First-principles data

Compound  Space group  Method  Interband ε2 (3 eV)  Interband ε2 (5 eV)
Ag3 Au2 Ga1  Pmm2  r2SCAN  6.7  4.1